Crystal; System; Method; Distance from Sn to its farthest first-shell neighbor [angstrom]; Average transverse strain [%]
orthorhombic PdSn; -1.6% uniaxial strain along [010]; DFT (r2SCAN); 2.824; 0.750